First-principles data

half-Heusler ErNiSb (calculated at 600 K) was studied in r2SCAN, where its median mean free path of heat carriers equals 17 nm, its median group velocity v_g of the heat carriers equals 2.4 km s⁻¹ and its median relaxation time τ of the heat carriers equals 7.8 ps.
MnSe₃Zr (space group P2₁/m) (calculated at 600 K) was studied in r²SCAN+rVV10, where its median mean free path of heat carriers equals 6.0 nm, its median group velocity v_g of the heat carriers equals 1.9 km s⁻¹ and its median relaxation time τ of the heat carriers equals 3.0 ps.
Ce2(CN2)NCl (space group Cmmm) (at 300 K) was studied in r2SCAN, where its median mean free path of heat carriers equals 15 nm, its median group velocity v_g of the heat carriers equals 2.3 km s⁻¹ and its median relaxation time τ of the heat carriers equals 6.6 ps.
Ca₃Mn₂O₁₄Si₄ (space group C2/c) (calculated at 300 K) was studied in r²SCAN+U, where its median mean free path of heat carriers equals 9.1 nm, its median group velocity v_g of the heat carriers equals 2.8 km s⁻¹ and its median relaxation time τ of the heat carriers equals 2.6 ps.
Within r2SCAN, Al₂S₈Zn₅ (space group I4̄m2) (calculated at 600 K) is found to have a median mean free path of heat carriers of 77 nm, a median group velocity v_g of the heat carriers of 3.0 km s⁻¹ and a median relaxation time τ of the heat carriers of 22 ps.
ZnAlON (space group Pca21) (at 600 K) was studied in r2SCAN, where its median mean free path of heat carriers equals 14 nm, its median group velocity v_g of the heat carriers equals 3.2 km s⁻¹ and its median relaxation time τ of the heat carriers equals 5.3 ps.
In₂NiSe₄ (space group P1) (calculated at 600 K) was studied in r²SCAN+rVV10, where its median mean free path of heat carriers equals 15 nm, its median group velocity v_g of the heat carriers equals 1.9 km s⁻¹ and its median relaxation time τ of the heat carriers equals 7.1 ps.
Within r²SCAN+U, Cu2AlCrO4 (space group P-3m1) (at 600 K) is found to have a median mean free path of heat carriers of 31 nm, a median group velocity v_g of the heat carriers of 4.2 km s⁻¹ and a median relaxation time τ of the heat carriers of 6.8 ps.
Within r²SCAN+U, CoK₄O₄ (space group P4₂/nmc) (calculated at 300 K) is found to have a median mean free path of heat carriers of 13 nm, a median group velocity v_g of the heat carriers of 2.3 km s⁻¹ and a median relaxation time τ of the heat carriers of 4.2 ps.
Within r2SCAN, CaIrO₆Sn (space group P3̄1c) (calculated at 600 K) is found to have a median mean free path of heat carriers of 14 nm, a median group velocity v_g of the heat carriers of 2.5 km s⁻¹ and a median relaxation time τ of the heat carriers of 5.6 ps.
Within r2SCAN, Cu₆Se₈SnW (space group F4̄3m) (calculated at 300 K) is found to have a median mean free path of heat carriers of 210 nm, a median group velocity v_g of the heat carriers of 1.6 km s⁻¹ and a median relaxation time τ of the heat carriers of 110 ps.
Within r²SCAN+rVV10, CuGaSeTe (space group Cc) (calculated at 600 K) is found to have a median mean free path of heat carriers of 61 nm, a median group velocity v_g of the heat carriers of 2.2 km s⁻¹ and a median relaxation time τ of the heat carriers of 26 ps.
ordered AgGa₀.₅Al₀.₅S₂ (space group I4̄) (calculated at 300 K) was studied in r2SCAN, where its median mean free path of heat carriers equals 12 nm, its median group velocity v_g of the heat carriers equals 1.6 km s⁻¹ and its median relaxation time τ of the heat carriers equals 7.7 ps.
Within r2SCAN, Ag₂O₈Sr₅ (space group I4/mmm) (calculated at 300 K) is found to have a median mean free path of heat carriers of 17 nm, a median group velocity v_g of the heat carriers of 3.0 km s⁻¹ and a median relaxation time τ of the heat carriers of 5.8 ps.
Pt₂Sn₃ (space group P6₃/mmc) (calculated at 300 K) was studied in r2SCAN, where its median mean free path of heat carriers equals 13 nm, its median group velocity v_g of the heat carriers equals 1.6 km s⁻¹ and its median relaxation time τ of the heat carriers equals 5.9 ps.
beta-F₄Hf (calculated at 300 K) was studied in r2SCAN, where its median mean free path of heat carriers equals 35 nm, its median group velocity v_g of the heat carriers equals 3.2 km s⁻¹ and its median relaxation time τ of the heat carriers equals 8.9 ps.
CaClFeO₂ (space group C2/m) (calculated at 300 K) was studied in r²SCAN+U, where its median mean free path of heat carriers equals 20 nm, its median group velocity v_g of the heat carriers equals 2.9 km s⁻¹ and its median relaxation time τ of the heat carriers equals 6.3 ps.
AsO₄V (space group P2₁/c) (calculated at 300 K) was studied in r2SCAN, where its median mean free path of heat carriers equals 1.5 nm, its median group velocity v_g of the heat carriers equals 2.4 km s⁻¹ and its median relaxation time τ of the heat carriers equals 0.71 ps.
ordered ZnSe₀.₇₅S₀.₂₅ (space group R3m) (calculated at 300 K) was studied in r2SCAN, where its median mean free path of heat carriers equals 210 nm, its median group velocity v_g of the heat carriers equals 2.4 km s⁻¹ and its median relaxation time τ of the heat carriers equals 79 ps.
MgO (space group P6₃mc) (calculated at 300 K) was studied in r2SCAN, where its median mean free path of heat carriers equals 58 nm, its median group velocity v_g of the heat carriers equals 4.7 km s⁻¹ and its median relaxation time τ of the heat carriers equals 11 ps.
B₅Ba₂LiO₁₀ (space group P2₁/m) (calculated at 300 K) was studied in r2SCAN, where its median mean free path of heat carriers equals 14 nm, its median group velocity v_g of the heat carriers equals 2.2 km s⁻¹ and its median relaxation time τ of the heat carriers equals 5.7 ps.
Within r²SCAN+rVV10, Sr5Ca3Te8 (space group R-3m) (at 600 K) is found to have a median mean free path of heat carriers of 16 nm, a median group velocity v_g of the heat carriers of 1.8 km s⁻¹ and a median relaxation time τ of the heat carriers of 8.3 ps.
Within r²SCAN+rVV10, AgSSrTe₂Y (space group Cmcm) (calculated at 300 K) is found to have a median mean free path of heat carriers of 24 nm, a median group velocity v_g of the heat carriers of 2.0 km s⁻¹ and a median relaxation time τ of the heat carriers of 12 ps.
Within r2SCAN, fergusonite NbO₄Tm (calculated at 300 K) is found to have a median mean free path of heat carriers of 21 nm, a median group velocity v_g of the heat carriers of 2.9 km s⁻¹ and a median relaxation time τ of the heat carriers of 6.0 ps.